First-principles data

## ZnCdTe2 [Pmc21, orthorhombic]
DFT (PBEsol) results
unit cell volume: 247.2 Å³
number of formula units Z: 2

## TaNbPt14 [P-1, triclinic]
SevenNet-0 (machine-learned potential) results
unit cell volume: 254.2 Å³
number of atoms in the cell: 16

## C4H6Se4 [P21/c, monoclinic]
r2SCAN+D3(BJ) results
remark: doubtful: the cell's symmetry or starting geometry may have kept it from a lower structure
unit cell volume (28 atoms): 357.3 Å³

## Mo3Ag [Pm-3n, cubic]
DFT (LDA) results
unit cell volume: 121.8 Å³
number of formula units Z: 2
volume per atom: 15.23 Å³